Calculated properties

| Formula | Theory | Remark | Result |
|---|---|---|---|
| hexagonal zinc sulfide (10-10) [4H polytype] with an orthorhombic copper zinc silicon sulfide (010) overlayer | r2SCAN+rVV10 with HSE06 band edges | - | VBM of Cu2ZnSiS4 relative to ZnS 0.67 eV; CBM of Cu2ZnSiS4 relative to ZnS -0.07 eV |
| α-CaF2(110) with an orthorhombic BaSiN2(010) overlayer | r2SCAN+rVV10 with HSE06 band edges | - | VBM of BaSiN2 relative to CaF2 5.83 eV; CBM of BaSiN2 relative to CaF2 0.47 eV |
| rhombohedral RbHoS2(0001) with a rhombohedral calcium cyanamide (01-12) overlayer | r2SCAN+rVV10 with HSE06 band edges | 4f levels left out | VBM of CaCN2 relative to RbHoS2 -3.02 eV; CBM of CaCN2 relative to RbHoS2 -1.32 eV |
| bixbyite lutetium oxide (100) with a hexagonal copper(I) iodide (11-20) overlayer | r2SCAN+rVV10 with HSE06 band edges | - | VBM of CuI relative to Lu2O3 1.77 eV; CBM of CuI relative to Lu2O3 -1.35 eV |
| cubic beryllium selenide (110) with a pyrochlore-type lanthanum zirconate (110) overlayer | r2SCAN+rVV10 with HSE06 band edges | - | VBM of La2Zr2O7 relative to BeSe -1.89 eV; CBM of La2Zr2O7 relative to BeSe 0.324 eV |
| tetragonal cadmium germanium arsenide (110) with a tetragonal silver aluminum selenide (110) overlayer | r2SCAN+rVV10 with HSE06 band edges | not checked against measurements | VBM of AgAlSe2 relative to CdGeAs2 -1.09 eV; CBM of AgAlSe2 relative to CdGeAs2 0.77 eV |
| cubic silver molybdate (111) with a gallium selenide (0001) [P63/mmc] overlayer | r2SCAN+rVV10 with HSE06 band edges | - | VBM of GaSe relative to Ag2MoO4 -0.104 eV; CBM of GaSe relative to Ag2MoO4 -1.81 eV |
| I-42d MgSiAs2(101) on I-42d AgAlS2(101), fit 3 | r2SCAN+rVV10 | this method missed its lab check | VBM of MgSiAs2 relative to AgAlS2 0.30 eV; CBM of MgSiAs2 relative to AgAlS2 -0.78 eV |
| rhombohedral double perovskite Ba2BiSbO6(10-11) with an orthorhombic silver sulfate (001) overlayer | r2SCAN+rVV10 with HSE06 band edges | - | VBM of Ag2SO4 relative to Ba2BiSbO6 -0.75 eV |
| R-3c Al6Ge5(11-20) on Fd-3m Si(111) | r2SCAN+rVV10 with HSE06 band edges | - | VBM of Al6Ge5 relative to Si 0.29 eV |
| tetragonal Si3Ge(112) [diamond structure (110)] with a tetragonal copper aluminum diselenide (110) overlayer | r2SCAN+rVV10 with HSE06 band edges | - | VBM of CuAlSe2 relative to Si3Ge -1.02 eV; CBM of CuAlSe2 relative to Si3Ge 0.464 eV |
| kesterite-type CZTS(001) with a tetragonal calcium molybdate (001) overlayer, fit 2 | r2SCAN+rVV10 with HSE06 band edges | - | VBM of CaMoO4 relative to Cu2ZnSnS4 -3.41 eV; CBM of CaMoO4 relative to Cu2ZnSnS4 0.0809 eV |
| hexagonal SrP(10-10) with a NaCl-type lithium iodide (100) overlayer, fit 2 | r2SCAN+rVV10 with HSE06 band edges | - | VBM of LiI relative to SrP -2.30 eV; CBM of LiI relative to SrP 1.53 eV |
| Pnma MoO3(100) on P-3m1 MgO2H2(0001) | r2SCAN+rVV10 with HSE06 band edges | - | VBM of MoO3 relative to MgO2H2 -1.38 eV; CBM of MoO3 relative to MgO2H2 -4.72 eV |
| Pnma Sb2Se3(100) on Cmc21 Ca3Ti2O7(100) | r2SCAN+rVV10 with HSE06 band edges | - | VBM of Sb2Se3 relative to Ca3Ti2O7 0.37 eV; CBM of Sb2Se3 relative to Ca3Ti2O7 -2.32 eV |
| cubic strontium titanate (100) with a tetragonal copper(I) sulfide (101) overlayer | r2SCAN+rVV10 with HSE06 band edges | - | VBM of Cu2S relative to SrTiO3 1.00 eV; CBM of Cu2S relative to SrTiO3 -1.02 eV |
| cubic lithium chloride (100) with a cubic praseodymium nitride (100) overlayer | r2SCAN+rVV10 with HSE06 band edges | 4f levels left out | VBM of PrN relative to LiCl 3.48 eV; CBM of PrN relative to LiCl -4.00 eV |
| orthorhombic antimony trisulfide (100) with a tetragonal copper zinc germanium sulfide (001) overlayer | r2SCAN+rVV10 with HSE06 band edges | - | VBM of Cu2ZnGeS4 relative to Sb2S3 0.816 eV; CBM of Cu2ZnGeS4 relative to Sb2S3 0.693 eV |
| cubic gallium arsenide (100) with an orthorhombic dicesium trisulfide (010) overlayer | r2SCAN+rVV10 with HSE06 band edges | - | VBM of Cs2S3 relative to GaAs -0.908 eV; CBM of Cs2S3 relative to GaAs 0.203 eV |
| trigonal hafnium disulfide (0001) with a high-temperature barium metasilicate (001) overlayer | r2SCAN+rVV10 with HSE06 band edges | - | VBM of BaSiO3 relative to HfS2 0.156 eV; CBM of BaSiO3 relative to HfS2 4.77 eV |
| F-43m SiGe(110) on I-42d CuGaSe2(110) | r2SCAN+rVV10 with HSE06 band edges | - | VBM of SiGe relative to CuGaSe2 0.712 eV; CBM of SiGe relative to CuGaSe2 0.356 eV |
| tetragonal manganese(II) fluoride (100) with a cubic lead sulfide (110) overlayer | r2SCAN+rVV10 with HSE06 band edges | - | VBM of PbS relative to MnF2 1.60 eV |
| cubic calcium sulfide (100) with a tetragonal neodymium oxytelluride (101) overlayer | r2SCAN+rVV10 with HSE06 band edges | 4f levels left out | VBM of Nd2O2Te relative to CaS 1.08 eV; CBM of Nd2O2Te relative to CaS -0.138 eV |
| pyrochlore lanthanum stannate (100) with a tetragonal strontium peroxide (001) overlayer | r2SCAN+rVV10 with HSE06 band edges | - | VBM of SrO2 relative to La2Sn2O7 0.521 eV; CBM of SrO2 relative to La2Sn2O7 0.784 eV |
| monoclinic zinc metavanadate (001) with a tetragonal magnesium fluoride (101) overlayer | r2SCAN+rVV10 with HSE06 band edges | - | VBM of MgF2 relative to ZnV2O6 -2.51 eV; CBM of MgF2 relative to ZnV2O6 3.54 eV |
| scheelite zirconium germanate (112) with a trigonal calcium magnesium nitride (0001) overlayer | r2SCAN+rVV10 with HSE06 band edges | - | VBM of CaMg2N2 relative to ZrGeO4 2.51 eV; CBM of CaMg2N2 relative to ZrGeO4 -0.01 eV |
| t-ZrO2(100) with a tetragonal InGaAs2(100) [zincblende (110)] overlayer | r2SCAN+rVV10 with HSE06 band edges | - | VBM of InGaAs2 relative to ZrO2 3.15 eV; CBM of InGaAs2 relative to ZrO2 -1.99 eV |
| Fm-3m KI(100) on I4/mmm Ca4As2O(001) | r2SCAN+rVV10 with HSE06 band edges | - | VBM of KI relative to Ca4As2O -2.43 eV; CBM of KI relative to Ca4As2O 0.423 eV |
| P4/nmm SrTiN2(001) on P-4m2 InGaAs2(001) [zincblende (100)] | r2SCAN+rVV10 with HSE06 band edges | - | VBM of SrTiN2 relative to InGaAs2 0.32 eV; CBM of SrTiN2 relative to InGaAs2 1.68 eV |
| chalcopyrite copper aluminum ditelluride (110) with a cubic cadmium selenide (110) overlayer, fit 4 | HSE06 hybrid DFT | this method missed its lab check | VBM of CdSe relative to CuAlTe2 -0.87 eV; CBM of CdSe relative to CuAlTe2 -1.59 eV |
| I-42m Zr3GeO8(001) on I4/mmm CsAuCl3(001) | r2SCAN+rVV10 with HSE06 band edges | - | VBM of Zr3GeO8 relative to CsAuCl3 -2.24 eV; CBM of Zr3GeO8 relative to CsAuCl3 2.63 eV |
| monoclinic HZO(10-2) [ferroelectric hafnia (210)] with a trigonal germanium dioxide (10-10) overlayer | r2SCAN+rVV10 with HSE06 band edges | - | VBM of GeO2 relative to HfZrO4 -0.719 eV; CBM of GeO2 relative to HfZrO4 -1.01 eV |